First-principles data

compound, space group, functional, result
GaSBr, "Pmn21, #31", DFT-LDA, unit cell volume 141.4 Å³; number of atoms in the cell 6; volume per atom 23.57 Å³
NiCoSe2, "R-3m, #166", DFT (r2SCAN), "unit cell volume (hexagonal axes, Z = 3) 216.7 Å³; volume per atom 18.06 Å³"
HfTiGe2Si2, "F222, #22", DFT (PBE), unit cell volume 391.4 Å³; number of formula units Z 4
HfSnTe4, I-4, MACE-MPA-0 (machine-learned potential), unit cell volume 474.9 Å³; number of formula units Z 2; volume per atom 39.57 Å³